In2B6N5P3 (P3m1); DFT (PBEsol); unit cell volume 164.9 Å³; number of formula units Z 1; volume per atom 10.31 Å³
AgAlTiS4 (C2); DFT (PBEsol); unit cell volume 925.6 Å³; number of formula units Z 6; volume per atom 22.04 Å³
Ti7NiSi8 (Pm); PET-OMat-S (machine-learned potential); unit cell volume (16 atoms) 233.9 Å³
V3O7 (C2); DFT (r2SCAN); unit cell volume 1173 Å³; number of formula units Z 4; volume per atom 29.32 Å³